RhMn₂N [R3m] by DFT (r2SCAN) → states at the Fermi level 0.48 per eV per atom
NiCo₂Fe [P4/mmm] by DFT (r2SCAN) → volume 10.9 Å³/atom